Simulation summary

Ba5GaAl5 [P-6m2, No. 187]
functional: DFT (r2SCAN)
ρ × λ (worst axis): 43.9 ×10⁻¹⁶ Ω m²
spin polarization of the current: 1 %

YMn6Ge6 [P6/mmm, No. 191], pair of Ge_Mn and Mn_Ge antisite defects, charge: 0
functional: DFT (r2SCAN)
formation energy of a close antisite pair: 2.24 eV